When O_N in amorphous Hf18.18N18.18O45.45Si18.18 is calculated with hybrid DFT (HSE06) (remark: this method failed its lab check in oxides; a learned potential made the glass), the standard deviation over sites of the +1/-1 transition level above the valence band edge is 0.22 eV.
We ran hybrid DFT (HSE06) on Re_Zr in amorphous O66.67Zr33.33 (remark: this method failed its lab check; a learned potential made the glass) and found that its standard deviation over sites of the +3/+2 transition level above the valence band edge is 0.15 eV, its standard deviation over sites of the +2/+1 transition level above the valence band edge is 0.32 eV, its standard deviation over sites of the +1/0 transition level above the valence band edge is 0.26 eV and its standard deviation over sites of the 0/-1 transition level above the valence band edge is 0.23 eV.
When Si_Hf in amorphous Hf18.18La18.18O63.64 is calculated with hybrid DFT (HSE06) (remark: this method failed its lab check; a learned potential made the glass; the carrier often lies away from the defect), the standard deviation over sites of the +1/0 transition level above the valence band edge is 0.10 eV, the standard deviation over sites of the 0/-1 transition level above the valence band edge is 0.32 eV and the standard deviation over sites of the -1/-2 transition level above the valence band edge is 0.30 eV.
We ran hybrid DFT (HSE06) on Nb_Sc in amorphous O60Sc40 (remark: this method failed its lab check; a learned potential made the glass) and found that its standard deviation over sites of the +2/+1 transition level above the valence band edge is 0.13 eV, its standard deviation over sites of the +1/0 transition level above the valence band edge is 0.14 eV and its standard deviation over sites of the 0/-1 transition level above the valence band edge is 0.13 eV.
We ran hybrid DFT (HSE06) on C_O in amorphous O60Sr20Ti20 (remark: this method failed its lab check; a learned potential made the glass) and found that its standard deviation over sites of the +1/-2 transition level above the valence band edge is 0.11 eV.
We ran hybrid DFT (HSE06) on C on O's site in amorphous InGaZnO4 (remark: this method failed its lab check; a learned potential made the glass) and found that its standard deviation over sites of the +2/0 transition level above the valence band edge is 0.28 eV.
We ran hybrid DFT (HSE06) on Eu_Si in amorphous N40O20Si40 (remark: this method failed its lab check in oxides; a learned potential made the glass) and found that its standard deviation over sites of the -1/-2 transition level above the valence band edge is 0.49 eV.
When Fe_i in amorphous Hf33.33O66.67 is calculated with hybrid DFT (HSE06) (remark: this method failed its lab check; a learned potential made the glass), the standard deviation over sites of the +3/+2 transition level above the valence band edge is 0.29 eV, the standard deviation over sites of the +2/+1 transition level above the valence band edge is 0.19 eV and the standard deviation over sites of the +1/0 transition level above the valence band edge is 0.27 eV.